* NbNiRuGa (I-4m2): DFT-r2SCAN reflectance at 450 nm 53 %, reflectance at 550 nm 60 %, reflectance at 633 nm 59 %, reflectance at 650 nm 59 %
* Mg2Rh3As (R-3m): DFT-r2SCAN reflectance at 450 nm 57 %, reflectance at 550 nm 64 %, reflectance at 633 nm 62 %, reflectance at 650 nm 62 %
* LaY2Zr (R3m, #160): DFT-r2SCAN reflectance at 450 nm 60 %, reflectance at 550 nm 60 %, reflectance at 633 nm 62 %, reflectance at 650 nm 61 %
* La2YAg3 (P4/mmm, #123): DFT-r2SCAN reflectance at 450 nm 45 %, reflectance at 550 nm 41 %, reflectance at 633 nm 54 %, reflectance at 650 nm 56 %